{"compound": "CaCrO₅P", "space_group": "C2/c", "method": "r2SCAN+U", "root-mean-square displacement of Ca along one axis at 298 K [Å]": 0.106, "root-mean-square displacement of Cr along one axis at 298 K [Å]": 0.061, "root-mean-square displacement of P along one axis at 298 K [Å]": 0.060, "root-mean-square displacement of O along one axis at 298 K [Å]": 0.081}